PbCd₂SSe₂ (P3m1) by LDA → lowest optical phonon at the zone centre (negative if imaginary) 55.99 cm⁻¹
SrPdPt₂O₆ (Cmmm), (100) in-plane biaxial strain of +3% by SevenNet-0 (machine-learned potential) → lowest optical phonon at the zone centre (negative if imaginary) 80.73 cm⁻¹
vacancy-ordered double perovskite Cs₂ZrBr₆ by r2SCAN → lowest optical phonon at the zone centre (negative if imaginary) 29.35 cm⁻¹
CaSn₂Te₃ (Immm) by PBEsol → lowest optical phonon at the zone centre (negative if imaginary) 46.43 cm⁻¹
AgGaAl₅ (P4/mmm) by HSE06 → lowest optical phonon at the zone centre (negative if imaginary) 75.16 cm⁻¹
Fr₂BaSrF₆ (Fm3̄m), (111) in-plane biaxial strain of +2% by HSE06 → lowest optical phonon at the zone centre (negative if imaginary) -58.15 cm⁻¹
Ba₃PtO₄ (I4/mmm), +1% equibiaxial strain in (001), other strain components zero by BEEF-vdW → lowest optical phonon at the zone centre (negative if imaginary) 31.61 cm⁻¹
Ag₂Ga₂SeSTe₂ (C2), (001) in-plane biaxial strain of +0.5% by MACE-MPA-0 (machine-learned potential) → lowest optical phonon at the zone centre (negative if imaginary) 25.05 cm⁻¹
InAl₂BP₄ (Amm2) by PBEsol → lowest optical phonon at the zone centre (negative if imaginary) 51.59 cm⁻¹, mean lattice thermal conductivity at 300 K 15.89 W/(m K), mean lattice thermal conductivity at 300 K with a single isotope of each element 15.95 W/(m K)
Cs₆AgAuO₂ (P6̄m2) by HSE06 → lowest optical phonon at the zone centre (negative if imaginary) 14.88 cm⁻¹
MgTiCu₄ (F4̄3m) by SevenNet-l3i5 (machine-learned potential) → lowest optical phonon at the zone centre (negative if imaginary) 84.96 cm⁻¹
VSnS₂Se₂ (P3̄m1) by r²SCAN+D3(BJ) → lowest optical phonon at the zone centre (negative if imaginary) 27.28 cm⁻¹